Calculated properties

monoclinic Fe2 P1 Se3 (Pm)
functional: r²SCAN
E_hull: 76 meV per atom
crystal binding energy relative to isolated atoms: 3.67 eV atom⁻¹
Fermi-level density of states: 0.08 per eV per atom
bare electronic specific heat coefficient γ: 1.20 mJ/(mol K²)
ρ: 6.64 g/cc

orthorhombic Cu2 Ga1 Zn1 (Pmmn)
functional: r²SCAN
E_hull: 23 meV per atom
crystal binding energy relative to isolated atoms: 3.12 eV atom⁻¹
Fermi-level density of states: 0.22 per eV per atom
bare electronic specific heat coefficient γ: 2.04 mJ/(mol K²)
ρ: 8.51 g/cc

tetragonal Al3 Sc5 (P4/mmm)
functional: r²SCAN
E_hull: 48 meV per atom
crystal binding energy relative to isolated atoms: 4.22 eV atom⁻¹
Fermi-level density of states: 0.73 per eV per atom
bare electronic specific heat coefficient γ: 13.76 mJ/(mol K²)
ρ: 3.06 g/cc

orthorhombic La1 Mn4 O12 Sr3 (Pmm2)
functional: r2SCAN+U
E_hull: 10 meV per atom
Fermi-level density of states: 0.10 per eV per atom
bare electronic specific heat coefficient γ: 4.6 mJ/(mol K²)
ρ: 6.00 g/cc

hexagonal silver (Ag) (P6/mmm)
functional: r²SCAN
E_hull: 65 meV per atom
crystal binding energy relative to isolated atoms: 2.80 eV atom⁻¹
Fermi-level density of states: 0.26 per eV per atom
bare electronic specific heat coefficient γ: 0.60 mJ/(mol K²)
ρ: 10.14 g/cc
experimental value: Ag (Fm-3m): cohesive energy 2.9492 eV per atom (atomisation enthalpy at 298 K), Sommerfeld coefficient 0.646 mJ/(mol K²) (low-temperature specific heat); Ag (cubic close-packed, Fm-3m): density 10.5 g/cm³

tetragonal Mn3 Pd12 Rh1 (P4/mmm)
functional: r²SCAN
E_hull: 29 meV per atom
crystal binding energy relative to isolated atoms: 4.28 eV atom⁻¹
Fermi-level density of states: 0.78 per eV per atom
bare electronic specific heat coefficient γ: 29.4 mJ/(mol K²)
ρ: 10.81 g/cc

hexagonal C1 Ge3 Tm5 (P63/mcm)
functional: r²SCAN
E_hull: 1 meV per atom
Fermi-level density of states: 0.66 per eV per atom
bare electronic specific heat coefficient γ: 14.04 mJ/(mol K²)
ρ: 9.37 g/cc

orthorhombic B2 Co4 Nb1 (Cmmm)
functional: r²SCAN
E_hull: 91 meV per atom
crystal binding energy relative to isolated atoms: 5.65 eV atom⁻¹
Fermi-level density of states: 0.49 per eV per atom
bare electronic specific heat coefficient γ: 8.12 mJ/(mol K²)
ρ: 8.36 g/cc